DFT-r2SCAN predicts that TaNi [Pnma] has a crystal density of 13.88 g/cc, an average nearest-neighbour interatomic distance of 2.530 angstrom, a unit-cell edge length a of 5.754 angstrom, a lattice parameter b of 3.945 angstrom, a c of 5.051 angstrom and an average Ni-site bond length (11 nearest neighbors) of 2.662 angstrom. DFT-r2SCAN gives Mg2Pd2H [Cmce] a crystal density of 6.53 g/cc, a signed distance to the hull of all other phases (positive above) of 21 meV/atom, a cohesive energy of 3.34 eV per atom and a density of states at the Fermi level of 0.26 per eV per atom. r2SCAN+rVV10 predicts that amorphous Si25Te75 (remark: a learned potential made the glass) has a volumetric mass density of 4.73 g/cc. DFT-r2SCAN predicts that tetragonal Pd2BaO3 [I41/amd, #141] has a crystal density of 6.99 g/cc, a signed distance to the hull of all other phases (positive above) of 8 meV/atom and a cohesive energy of 4.52 eV per atom.